{"compound": "PtP2S6", "space_group": "C2", "system": "at 300 K", "method": "r2SCAN+rVV10", "frequency at which the normalised accumulated lattice thermal conductivity for 100 nm crystallites reaches 50% [cm^-1]": 57, "frequency at which the normalised accumulated lattice thermal conductivity for 100 nm crystallites reaches 90% [cm^-1]": 108}
{"compound": "CuHg2AlTe4", "space_group": "Pmn21", "system": "at 300 K", "method": "r2SCAN+rVV10", "frequency at which the normalised accumulated lattice thermal conductivity for 100 nm crystallites reaches 50% [cm^-1]": 30, "frequency at which the normalised accumulated lattice thermal conductivity for 100 nm crystallites reaches 90% [cm^-1]": 82}
{"compound": "orthorhombic BaPdS2", "space_group": "Cmcm", "system": "300 K", "method": "r2SCAN+rVV10", "frequency at which the normalised accumulated lattice thermal conductivity for 100 nm crystallites reaches 50% [cm^-1]": 68, "frequency at which the normalised accumulated lattice thermal conductivity for 100 nm crystallites reaches 90% [cm^-1]": 165}
{"compound": "ZnMnF6", "space_group": "P-31c", "system": "at 300 K", "method": "r2SCAN+U", "frequency at which the normalised accumulated lattice thermal conductivity for 100 nm crystallites reaches 50% [cm^-1]": 72, "frequency at which the normalised accumulated lattice thermal conductivity for 100 nm crystallites reaches 90% [cm^-1]": 213}
{"compound": "CaAl2O4", "space_group": "P63", "system": "at 600 K", "method": "r2SCAN meta-GGA", "frequency at which the normalised accumulated lattice thermal conductivity for 100 nm crystallites reaches 50% [cm^-1]": 79, "frequency at which the normalised accumulated lattice thermal conductivity for 100 nm crystallites reaches 90% [cm^-1]": 473}
{"compound": "α-dicobalt diphosphate", "space_group": "P2_1/c", "system": "300 K", "method": "r2SCAN+U", "frequency at which the normalised accumulated lattice thermal conductivity for 100 nm crystallites reaches 50% [cm^-1]": 72, "frequency at which the normalised accumulated lattice thermal conductivity for 100 nm crystallites reaches 90% [cm^-1]": 203}
{"compound": "tetragonal SrMgGe", "space_group": "P4/nmm", "system": "600 K", "method": "r2SCAN meta-GGA", "frequency at which the normalised accumulated lattice thermal conductivity for 100 nm crystallites reaches 50% [cm^-1]": 78, "frequency at which the normalised accumulated lattice thermal conductivity for 100 nm crystallites reaches 90% [cm^-1]": 147}
{"compound": "monoclinic Cs2K2RuO4", "space_group": "C2/m", "system": "300 K", "method": "r2SCAN meta-GGA", "frequency at which the normalised accumulated lattice thermal conductivity for 100 nm crystallites reaches 50% [cm^-1]": 41, "frequency at which the normalised accumulated lattice thermal conductivity for 100 nm crystallites reaches 90% [cm^-1]": 223}
{"compound": "FeGa2S4", "space_group": "I-42m", "system": "at 300 K", "method": "r2SCAN meta-GGA", "frequency at which the normalised accumulated lattice thermal conductivity for 100 nm crystallites reaches 50% [cm^-1]": 71, "frequency at which the normalised accumulated lattice thermal conductivity for 100 nm crystallites reaches 90% [cm^-1]": 126}
{"compound": "rhombohedral Zn3GaRhO6", "space_group": "R3m", "system": "300 K", "method": "r2SCAN meta-GGA", "frequency at which the normalised accumulated lattice thermal conductivity for 100 nm crystallites reaches 50% [cm^-1]": 117, "frequency at which the normalised accumulated lattice thermal conductivity for 100 nm crystallites reaches 90% [cm^-1]": 225}
{"compound": "trigonal Y2CF2", "space_group": "P-3m1", "system": "600 K", "method": "r2SCAN meta-GGA", "frequency at which the normalised accumulated lattice thermal conductivity for 100 nm crystallites reaches 50% [cm^-1]": 111, "frequency at which the normalised accumulated lattice thermal conductivity for 100 nm crystallites reaches 90% [cm^-1]": 313}
{"compound": "SrPdO3", "space_group": "Cmcm", "system": "at 600 K", "method": "r2SCAN meta-GGA", "frequency at which the normalised accumulated lattice thermal conductivity for 100 nm crystallites reaches 50% [cm^-1]": 133, "frequency at which the normalised accumulated lattice thermal conductivity for 100 nm crystallites reaches 90% [cm^-1]": 362}
{"compound": "tetragonal americium(III) oxybromide", "space_group": "P4/nmm", "system": "300 K", "method": "r2SCAN+rVV10", "frequency at which the normalised accumulated lattice thermal conductivity for 100 nm crystallites reaches 50% [cm^-1]": 65, "frequency at which the normalised accumulated lattice thermal conductivity for 100 nm crystallites reaches 90% [cm^-1]": 350}
{"compound": "orthorhombic BaY2S4", "space_group": "Pnma", "system": "600 K", "method": "r2SCAN+rVV10", "frequency at which the normalised accumulated lattice thermal conductivity for 100 nm crystallites reaches 50% [cm^-1]": 56, "frequency at which the normalised accumulated lattice thermal conductivity for 100 nm crystallites reaches 90% [cm^-1]": 132}
{"compound": "monoclinic Li2Ba2US5", "space_group": "C2/m", "system": "300 K", "method": "r2SCAN meta-GGA", "frequency at which the normalised accumulated lattice thermal conductivity for 100 nm crystallites reaches 50% [cm^-1]": 51, "frequency at which the normalised accumulated lattice thermal conductivity for 100 nm crystallites reaches 90% [cm^-1]": 161}
{"compound": "cubic BaSrCaSeO6", "space_group": "F-43m", "system": "300 K", "method": "r2SCAN meta-GGA", "frequency at which the normalised accumulated lattice thermal conductivity for 100 nm crystallites reaches 50% [cm^-1]": 114, "frequency at which the normalised accumulated lattice thermal conductivity for 100 nm crystallites reaches 90% [cm^-1]": 479}